r2SCAN, with faces that a learned potential relaxed and DFT didn't gives silver nickel oxide (AgNiO2) (Cm) an E_f (5 nm NP, from slabs relaxed by MLIP, not DFT) of -0.638 eV atom⁻¹.